DFT results

crystal; space group; method; remark; result
orthorhombic Ru3PtPdNi7; No. 69; DFT-PBEsol; -; unit-cell volume (Z = 8) 1143 Å³
orthorhombic GaAl2Sb2As; No. 44; revPBE; -; "unit-cell volume 341.0 Å³; number of formula units Z 2"
tetragonal Mg2Tl3As3; No. 99; MACE-MPA-0 (machine-learned potential); doubtful: it relaxed to a cell whose proportions differ from the given one's by over 8%; "unit-cell volume 201.4 Å³; number of formula units Z 1; volume per atom 25.18 Å³"
trigonal CdAs2O6; No. 162; DFT-PBEsol; -; "unit-cell volume 101.6 Å³; number of formula units Z 1; volume per atom 11.29 Å³"
pyrochlore Y2Ge2O7; No. 227; DFT (r2SCAN); -; unit-cell volume (88 atoms) 977.7 Å³
ZrTiSi; I4/mmm; DFT (r2SCAN); -; "unit-cell volume 212.5 Å³; number of formula units Z 4"
hexagonal Zn2InGaO5; No. 194; hybrid DFT (HSE06); -; "unit-cell volume 211.5 Å³; number of atoms in the cell 18"
tetragonal ZrMo; No. 129; r²SCAN+D3(BJ)-ATM; -; unit-cell volume (4 atoms) 75.14 Å³
tetragonal LuSe2; No. 129; DFT (r2SCAN); -; unit-cell volume (Z = 2) 131.7 Å³
tetragonal Li3MnP2; No. 122; DFT (r2SCAN); -; "unit-cell volume 389.5 Å³; number of formula units Z 4; volume per atom 16.23 Å³"
triclinic NbV2Mo6; No. 2; DFT (r2SCAN); -; "unit-cell volume (Z = 1) 138.0 Å³; volume per atom 15.33 Å³"
hexagonal FeSi; No. 194; SevenNet-l3i5 (machine-learned potential); -; unit-cell volume (4 atoms) 44.94 Å³
hcp Ag; No. 194; hybrid DFT (HSE06); -; unit-cell volume (2 atoms) 35.58 Å³
orthorhombic Sr3BrCl5; No. 38; optB88-vdW; -; "unit-cell volume (18 atoms) 481.9 Å³; volume per atom 26.77 Å³"
monoclinic GeTiO4; No. 9; r²SCAN+D3(BJ)-ATM+SOC; -; unit-cell volume (Z = 4) 453.8 Å³
hexagonal Sr6CuAg5Zn6; No. 189; DFT (r2SCAN); -; "unit-cell volume 437.6 Å³; number of atoms in the cell 18"